[r²SCAN+rVV10] BaCa2SnI8 (P2/m): principal EFG component Vzz at the Ba site = -1.40 ×10²¹ V/m², EFG asymmetry parameter η at the Ba site = 0.54, magnitude of the Ba quadrupole coupling constant = 7.96 MHz, frequency of the uppermost Ba NQR line = 4.17 MHz, principal EFG component Vzz at the Ca site = -0.46 ×10²¹ V/m², EFG asymmetry parameter η at the Ca site = 0.70
[HSE] rutile SnO2 (P42/mnm), Ga on Sn's site next to In on Sn's site: pairing energy for Fermi energy at mid-gap (energy cost of separating the pair) = -0.35 eV, pairing energy for Fermi energy at the conduction band edge (energy cost of separating the pair) = -0.35 eV
[r²SCAN] Na3LiHf2O6 (C2/m): mh* (2° from a) = 2.1 m0, effective mass of holes in the b direction = 2.3 m0, hole effective mass at 2 degrees from the direction perpendicular to the ab plane = 9.6 m0
[r²SCAN+U+rVV10] Br4 K1 Mn1 Na1 (P21/m): DOS effective mass md* of the conduction band = 0.41 m0, Nc at 300 K = 6.6e+18 cm^-3, CB1–CB2 separation within the CBM spin channel = 0.18 eV, hole effective mass mp* = 1.6 m0, density of states effective mass of holes = 4.2 m0, effective valence band density of states (300 K) = 2.2e+20 cm^-3
[HSE06 + spin-orbit coupling] ordered Ba0.8Sr0.2F2 (I4/m), p-type conduction (remark: The holes are so heavy that they may hop rather than move in bands, which the calculation assumes): S (300 K, doping 1e+18 cm⁻³) = 837 μV K⁻¹, S (300 K, doping 1e+19 cm⁻³) = 638 μV K⁻¹, S (300 K, doping 1e+20 cm⁻³) = 440 μV K⁻¹, S (300 K, doping 1e+21 cm⁻³) = 241 μV K⁻¹
[r²SCAN+rVV10] Br1 Se1 Zn1 (P2/m): principal EFG component Vzz at the Br site = -24.3 ×10²¹ V/m², EFG asymmetry parameter η at the Br site = 0.09, magnitude of the Br quadrupole coupling constant = 181 MHz, frequency of the uppermost Br NQR line = 90.7 MHz
[r²SCAN+rVV10] C8H2N10O9 (Fdd2): formation energy relative to the convex hull = 763 meV per atom, atomization energy per atom = 4.77 eV atom⁻¹, volumetric mass density = 1.92 g/cc
[r²SCAN+rVV10] Li2PuSn3Se6 (C2/m): minimum Li–Se interatomic distance = 2.81 Å, minimum Pu–Se interatomic distance = 2.82 Å, minimum Sn–Se interatomic distance = 2.91 Å